Calculated properties

At the HSE06 hybrid DFT level, Mg4NF5 (C2/m) shows an electronic dielectric constant of 2.31, a refr. index of 1.52, a birefringence magnitude of 0.049, a R (below Eg) of 0.043 and a high-frequency polarizability α∞ of 8.15 Å³ per formula unit.
According to r2SCAN meta-GGA, hexagonal RhAuO2 (P63/mmc) has an electronic dielectric constant of 12.0, an ε_ion of 1.51, a refr. index of 3.47, a birefringence magnitude of 0.338, a R (below Eg) of 0.305 and a high-frequency polarizability α∞ of 9.53 Å³ per formula unit.
At the HSE06 hybrid DFT level, orthorhombic V2CaO5 (Cmcm) shows an electronic dielectric constant of 3.30, a refr. index of 1.82, a birefringence magnitude of 0.061, a R (below Eg) of 0.084 and a high-frequency polarizability α∞ of 11.9 Å³ per formula unit.
According to HSE06 hybrid DFT, triclinic C2H9N4NaO3S (P-1) has an electronic dielectric constant of 2.49, a refr. index of 1.58, a birefringence magnitude of 0.194, a R (below Eg) of 0.050 and a high-frequency polarizability α∞ of 15.3 Å³ per formula unit.
At the HSE06 hybrid DFT level, monoclinic dibismuth trisulfate (Bi2(SO4)3) (C2/c) shows an electronic dielectric constant of 3.09, a refr. index of 1.76, a birefringence magnitude of 0.073, a R (below Eg) of 0.076 and a high-frequency polarizability α∞ of 23.8 Å³ per formula unit.
At the HSE06 hybrid DFT level, BaAu2SiSe3S (P1) shows an electronic dielectric constant of 6.23, a refr. index of 2.50, a birefringence magnitude of 0.253, a R (below Eg) of 0.183 and a high-frequency polarizability α∞ of 31.8 Å³ per formula unit.
According to HSE06 hybrid DFT, Ag2ZnSnTe2S2 (Fmm2) has an electronic dielectric constant of 8.12, a refr. index of 2.85, a birefringence magnitude of 0.135, a R (below Eg) of 0.231 and a high-frequency polarizability α∞ of 36.0 Å³ per formula unit.
At the r2SCAN meta-GGA level, SrLaMgNbO6 (I-4) (remark: has imaginary modes) shows an electronic dielectric constant of 4.40, a refr. index of 2.10, a birefringence magnitude of 0.043, a R (below Eg) of 0.125, a high-frequency polarizability α∞ of 16.0 Å³ per formula unit and a highest polar longitudinal optical phonon frequency of 737 cm⁻¹.
According to r²SCAN+rVV10 and HSE06, triclinic AuSb2F12 (P-1) has an electronic dielectric constant of 2.29, an ε_ion of 2.35, a refr. index of 1.51, a birefringence magnitude of 0.074, a R (below Eg) of 0.042 and a high-frequency polarizability α∞ of 15.0 Å³ per formula unit.
According to r²SCAN and r²SCAN+rVV10, HgZnTe2 (Pmn21) has an electronic dielectric constant of 10.4, an ε_ion of 5.07, a refr. index of 3.23, a birefringence magnitude of 0.067, a R (below Eg) of 0.278 and a high-frequency polarizability α∞ of 22.6 Å³ per formula unit.
At the HSE06 hybrid DFT level, orthorhombic PtCuLa4Ba2O10 (Cmmm) shows an electronic dielectric constant of 4.65, a refr. index of 2.16, a birefringence magnitude of 0.055, a R (below Eg) of 0.134 and a high-frequency polarizability α∞ of 36.6 Å³ per formula unit.
At the r²SCAN+U and HSE06 level, hexagonal elpasolite CrNaCs2F6 shows an electronic dielectric constant of 2.25, an ε_ion of 3.84, a refr. index of 1.50, a birefringence magnitude of 0.005, a R (below Eg) of 0.040 and a high-frequency polarizability α∞ of 11.9 Å³ per formula unit.